formula & symmetry & system & method & remark & result \\
\hline
beta-Si3N4 & P63/m & C on N's site next to P on Si's site & r2SCAN meta-GGA & some electrons of C_N–P_Si(-4) may be the host's own; C_N–P_Si(-4) may not be converged & E(2-/4-) - E_VBM 4.91 eV \\
hafnium silicate (HfSiO4) & I4_1/amd, No. 141 & - & HSE06 hybrid DFT & - & calculated smallest direct gap 7.643 eV; hole effective mass mh* harmonically averaged over directions 2.280 m_e \\
orthorhombic calcium silicon nitride & - & P on the Si site (P_Si), crystallographic site 8c, frac. coords. [0.23, 0.52, 0.81] & r2SCAN with HSE06 band edges & further charges may be stable & E(+/-) - E_VBM 4.04 eV; E_CBM - E(+/-) 0.71 eV \\
AuBaLaS2Se & Cmcm, No. 63 & - & r2SCAN + SOC & - & σa/τ (undoped, 900 K) 6.3e-05 ×10¹⁸ per Ω m s; intrinsic b-axis conductivity per unit relaxation time (σb/τ) at T = 900 K 1.5e-05 ×10¹⁸ per Ω m s; undoped conductivity σ along lattice vector c divided by scattering time τ at 900 K 2.8e-05 ×10¹⁸ per Ω m s \\
CP3S4Sc8 & R-3m, No. 166 & - & r2SCAN meta-GGA & - & imaginary dielectric function ε2 (interband only) at 3 eV 8.0; imaginary dielectric function ε2 (interband only) at 5 eV 8.2 \\
B3PAsSb & Cm & - & DFT-LDA & - & CBM effective mass 0.30 m_e \\
LaNPdSi & P4/nmm, No. 129 & (111) surface plane, outermost layer Si, subsurface LaN & r2SCAN meta-GGA & - & shift of the outer Si atoms toward the vacuum, relative to the slab midplane -0.06 Å \\
Li8ReO6 & R-3 & - & r2SCAN meta-GGA & - & nearest-neighbour Li–O distance 1.87 Å; nearest-neighbour Re–O distance 2.06 Å \\
ordered Sn0.125Ge0.125Si0.75 & P3m1, No. 156 & neutral native Ge interstitial (Ge_i), supercell of 32 atoms & r2SCAN+rVV10 & - & calculated energy gap between occupied and unoccupied states 0.000 eV \\
Ag2Si2Yb & I4/mmm, No. 139 & - & r2SCAN meta-GGA & - & plasma energy ħω_p 4.6 eV; ⟨v_F²⟩^(1/2) 0.61 ×10⁶ m/s; spin-summed Fermi-level DOS 0.39 per eV per atom; electron–phonon coupling constant λ 0.15; λtr 0.16; phonon energy ħω where cumulative λtr(ω) reaches λtr/2 14 meV \\
CoGaZr & P-62m, No. 189 & - & r2SCAN meta-GGA & the magnetic order is undecided & maximum magnetic moment on an individual atom 0.98 μB; volume magnetization μ0M 0.07 T; magnitude of the spin polarisation P at the Fermi energy 6 %; lowest energy among non-FM spin configurations, referenced to FM -27 meV per magnetic atom \\
ScOsO4 & P21/c & - & r2SCAN meta-GGA & - & volume per atom 11 Å³ per atom \\